Simulation summary

Crystal, Space group, Functional, Remark, Result
orthorhombic SnGe₃Se₄, Pmn2₁, r²SCAN+rVV10 shifted to the HSE06 gap, -, theoretical onset energy in excess of the band gap Eg 0.95 eV; absorption threshold for vertical transitions at α = 10 μm⁻¹ 2.49 eV; direct absorption coefficient at 589 nm 2.2 per μm; η_max of an ideal 0.5 μm thick solar cell (direct transitions only) 9.6 %
monoclinic RbTlPuSe₃, P2₁/m, r²SCAN+rVV10 shifted to the HSE06 gap, -, theoretical onset energy in excess of the band gap Eg 0.10 eV; absorption threshold for vertical transitions at α = 10 μm⁻¹ 1.32 eV; direct absorption coefficient at 589 nm 20 per μm; η_max of an ideal 0.5 μm thick solar cell (direct transitions only) 25.3 %
monoclinic K₃CeNp₂S₆, C2/m, r²SCAN+rVV10 shifted to the HSE06 gap, -, theoretical onset energy in excess of the band gap Eg 0.49 eV; absorption threshold for vertical transitions at α = 10 μm⁻¹ 2.36 eV; direct absorption coefficient at 589 nm 0.67 per μm; η_max of an ideal 0.5 μm thick solar cell (direct transitions only) 18.2 %
orthorhombic Cd₂ZnTe₂Se, Cmc2₁, r²SCAN+rVV10 shifted to the HSE06 gap, -, theoretical onset energy in excess of the band gap Eg 0.09 eV; absorption threshold for vertical transitions at α = 10 μm⁻¹ 3.23 eV; direct absorption coefficient at 589 nm 3.3 per μm; η_max of an ideal 0.5 μm thick solar cell (direct transitions only) 24.7 %
KFeNbSe3, P21/m, r²SCAN shifted to the HSE06 gap, -, theoretical onset energy in excess of the band gap Eg 0.06 eV; absorption threshold for vertical transitions at α = 10 μm⁻¹ 0.77 eV; direct absorption coefficient at 589 nm 18 per μm; η_max of an ideal 0.5 μm thick solar cell (direct transitions only) 21.8 %
double perovskite Sr₂TmRuO₆, -, r²SCAN shifted to the HSE06 gap, 4f levels left out, theoretical onset energy in excess of the band gap Eg 0.54 eV; absorption threshold for vertical transitions at α = 10 μm⁻¹ 3.05 eV; direct absorption coefficient at 589 nm 0.00 per μm; η_max of an ideal 0.5 μm thick solar cell (direct transitions only) 5.9 %
orthorhombic Ba₂MnTe₃, Pnma, r²SCAN+rVV10 shifted to the HSE06 gap, -, theoretical onset energy in excess of the band gap Eg 0.43 eV; absorption threshold for vertical transitions at α = 10 μm⁻¹ 2.94 eV; direct absorption coefficient at 589 nm 0.00 per μm; η_max of an ideal 0.5 μm thick solar cell (direct transitions only) 11.2 %
triclinic Rb₂PbRhCl₈, P1̄, r²SCAN+rVV10 shifted to the HSE06 gap, -, theoretical onset energy in excess of the band gap Eg 0.11 eV; absorption threshold for vertical transitions at α = 10 μm⁻¹ 0.87 eV; direct absorption coefficient at 589 nm 2.8 per μm; η_max of an ideal 0.5 μm thick solar cell (direct transitions only) 20.1 %
orthorhombic BaSb₂S₄, Cmcm, r²SCAN+rVV10 shifted to the HSE06 gap, -, theoretical onset energy in excess of the band gap Eg 0.18 eV; absorption threshold for vertical transitions at α = 10 μm⁻¹ 1.67 eV; direct absorption coefficient at 589 nm 28 per μm; η_max of an ideal 0.5 μm thick solar cell (direct transitions only) 18.4 %
triclinic C₂₆H₂₂Bi₂Br₆S₄, P1̄, r²SCAN+rVV10 shifted to the HSE06 gap, -, theoretical onset energy in excess of the band gap Eg 0.02 eV; absorption threshold for vertical transitions at α = 10 μm⁻¹ 2.76 eV; direct absorption coefficient at 589 nm 0.00 per μm; η_max of an ideal 0.5 μm thick solar cell (direct transitions only) 7.6 %
monoclinic C₂₀H₂₈MnNa₂O₂₆, C2/m, r²SCAN+U+rVV10 shifted to the HSE06 gap, -, theoretical onset energy in excess of the band gap Eg 1.65 eV; absorption threshold for vertical transitions at α = 10 μm⁻¹ 4.48 eV; direct absorption coefficient at 589 nm 0.00 per μm; η_max of an ideal 0.5 μm thick solar cell (direct transitions only) 1.6 %
orthorhombic CuPtSbSe₃, P2₁2₁2₁, r²SCAN shifted to the HSE06 gap, -, theoretical onset energy in excess of the band gap Eg 0.10 eV; absorption threshold for vertical transitions at α = 10 μm⁻¹ 1.34 eV; direct absorption coefficient at 589 nm 57 per μm; η_max of an ideal 0.5 μm thick solar cell (direct transitions only) 29.6 %
trigonal CsPuCl₆, P3̄1c, r²SCAN+rVV10 shifted to the HSE06 gap, -, theoretical onset energy in excess of the band gap Eg 0.38 eV; absorption threshold for vertical transitions at α = 10 μm⁻¹ 2.86 eV; direct absorption coefficient at 589 nm 0.00 per μm; η_max of an ideal 0.5 μm thick solar cell (direct transitions only) 8.9 %
monoclinic TlHgO, C2/m, r²SCAN+rVV10 shifted to the HSE06 gap, -, theoretical onset energy in excess of the band gap Eg 0.69 eV; absorption threshold for vertical transitions at α = 10 μm⁻¹ 2.24 eV; direct absorption coefficient at 589 nm 5.6 per μm; η_max of an ideal 0.5 μm thick solar cell (direct transitions only) 14.2 %
triclinic C₂₈H₂₂Cl₄O₄, P1̄, r²SCAN+rVV10 shifted to the HSE06 gap, -, theoretical onset energy in excess of the band gap Eg 0.07 eV; absorption threshold for vertical transitions at α = 10 μm⁻¹ 1.31 eV; η_max of an ideal 0.5 μm thick solar cell (direct transitions only) 27.8 %
orthorhombic BaCaMgTe₃, Cmcm, r²SCAN+rVV10 shifted to the HSE06 gap, -, theoretical onset energy in excess of the band gap Eg 0.70 eV; absorption threshold for vertical transitions at α = 10 μm⁻¹ 3.88 eV; direct absorption coefficient at 589 nm 0.00 per μm; η_max of an ideal 0.5 μm thick solar cell (direct transitions only) 7.4 %
Cs2ReClF6, C2/m, r²SCAN shifted to the HSE06 gap, -, theoretical onset energy in excess of the band gap Eg 0.16 eV; absorption threshold for vertical transitions at α = 10 μm⁻¹ 6.25 eV; direct absorption coefficient at 589 nm 0.0052 per μm; η_max of an ideal 0.5 μm thick solar cell (direct transitions only) 7.9 %
LaCuSnTeSe2, Cmcm, r²SCAN+rVV10 shifted to the HSE06 gap, -, theoretical onset energy in excess of the band gap Eg 0.50 eV; absorption threshold for vertical transitions at α = 10 μm⁻¹ 2.21 eV; direct absorption coefficient at 589 nm 4.9 per μm; η_max of an ideal 0.5 μm thick solar cell (direct transitions only) 19.0 %
triclinic Na₃LiTcO₅, P1̄, r²SCAN shifted to the HSE06 gap, -, theoretical onset energy in excess of the band gap Eg 0.03 eV; absorption threshold for vertical transitions at α = 10 μm⁻¹ 1.92 eV; η_max of an ideal 0.5 μm thick solar cell (direct transitions only) 20.5 %
monoclinic KEuAsO₄, P2₁/m, r²SCAN shifted to the HSE06 gap, -, theoretical onset energy in excess of the band gap Eg 0.23 eV; absorption threshold for vertical transitions at α = 10 μm⁻¹ 4.14 eV; direct absorption coefficient at 589 nm 0.69 per μm; η_max of an ideal 0.5 μm thick solar cell (direct transitions only) 18.4 %
orthorhombic CdCo(AsO₄)(OH), Pnma, r²SCAN+U shifted to the HSE06 gap, -, theoretical onset energy in excess of the band gap Eg 1.41 eV; absorption threshold for vertical transitions at α = 10 μm⁻¹ 4.98 eV; direct absorption coefficient at 589 nm 0.00 per μm; η_max of an ideal 0.5 μm thick solar cell (direct transitions only) 0.8 %
orthorhombic Rb₂Au₂TeSe, Amm2, r²SCAN+rVV10 shifted to the HSE06 gap, -, theoretical onset energy in excess of the band gap Eg 0.56 eV; absorption threshold for vertical transitions at α = 10 μm⁻¹ 3.44 eV; direct absorption coefficient at 589 nm 0.00 per μm; η_max of an ideal 0.5 μm thick solar cell (direct transitions only) 3.8 %
rhombohedral Li₄Y₃SbS₈, R3̄m, r²SCAN shifted to the HSE06 gap, -, theoretical onset energy in excess of the band gap Eg 0.98 eV; absorption threshold for vertical transitions at α = 10 μm⁻¹ 3.34 eV; direct absorption coefficient at 589 nm 0.00 per μm; η_max of an ideal 0.5 μm thick solar cell (direct transitions only) 2.1 %
Na2NbBr6, R-3, r²SCAN+rVV10 shifted to the HSE06 gap, -, theoretical onset energy in excess of the band gap Eg 0.13 eV; absorption threshold for vertical transitions at α = 10 μm⁻¹ 1.55 eV; direct absorption coefficient at 589 nm 0.00 per μm; η_max of an ideal 0.5 μm thick solar cell (direct transitions only) 11.2 %
monoclinic InSb₂S₄F, C2/m, r²SCAN+rVV10 shifted to the HSE06 gap, -, theoretical onset energy in excess of the band gap Eg 0.09 eV; absorption threshold for vertical transitions at α = 10 μm⁻¹ 2.54 eV; direct absorption coefficient at 589 nm 1.3 per μm; η_max of an ideal 0.5 μm thick solar cell (direct transitions only) 20.1 %
orthorhombic CoPS, Pmn2₁, r²SCAN shifted to the HSE06 gap, -, theoretical onset energy in excess of the band gap Eg 0.72 eV; absorption threshold for vertical transitions at α = 10 μm⁻¹ 2.30 eV; direct absorption coefficient at 589 nm 5.3 per μm; η_max of an ideal 0.5 μm thick solar cell (direct transitions only) 13.4 %
rhombohedral Rb₂BaOsO₆, R3̄, r²SCAN shifted to the HSE06 gap, -, theoretical onset energy in excess of the band gap Eg 0.52 eV; absorption threshold for vertical transitions at α = 10 μm⁻¹ 3.27 eV; direct absorption coefficient at 589 nm 0.00 per μm; η_max of an ideal 0.5 μm thick solar cell (direct transitions only) 7.8 %
Ag2PtCl2F4, C2/m, r²SCAN shifted to the HSE06 gap, -, theoretical onset energy in excess of the band gap Eg 0.45 eV; absorption threshold for vertical transitions at α = 10 μm⁻¹ 3.52 eV; direct absorption coefficient at 589 nm 0.00 per μm; η_max of an ideal 0.5 μm thick solar cell (direct transitions only) 4.3 %
orthorhombic SrCaPb, Pnma, r²SCAN shifted to the HSE06 gap, -, theoretical onset energy in excess of the band gap Eg 0.27 eV; absorption threshold for vertical transitions at α = 10 μm⁻¹ 1.45 eV; direct absorption coefficient at 589 nm 71 per μm; η_max of an ideal 0.5 μm thick solar cell (direct transitions only) 17.5 %
orthorhombic Bi₅Nb₃O₁₅, Pnc2, r²SCAN+rVV10 shifted to the HSE06 gap, -, theoretical onset energy in excess of the band gap Eg 1.46 eV; absorption threshold for vertical transitions at α = 10 μm⁻¹ 4.74 eV; direct absorption coefficient at 589 nm 0.00 per μm; η_max of an ideal 0.5 μm thick solar cell (direct transitions only) 0.9 %
CuCrP2Se6, C2, r²SCAN+rVV10 shifted to the HSE06 gap, -, theoretical onset energy in excess of the band gap Eg 0.21 eV; absorption threshold for vertical transitions at α = 10 μm⁻¹ 1.72 eV; direct absorption coefficient at 589 nm 44 per μm; η_max of an ideal 0.5 μm thick solar cell (direct transitions only) 25.6 %
orthorhombic SrCd₂O₃, Immm, r²SCAN shifted to the HSE06 gap, -, theoretical onset energy in excess of the band gap Eg 0.83 eV; absorption threshold for vertical transitions at α = 10 μm⁻¹ 3.36 eV; direct absorption coefficient at 589 nm 0.00 per μm; η_max of an ideal 0.5 μm thick solar cell (direct transitions only) 5.6 %